DFT results

Calculations on GaSe (Pmn21) with vdW-DF-cx yield a cell volume V (Z = 4) of 194.0 Å³.